With DFT (r2SCAN), we obtain for olivine LiCaAsO4 a magnetic moment per formula unit of 0.00 μB.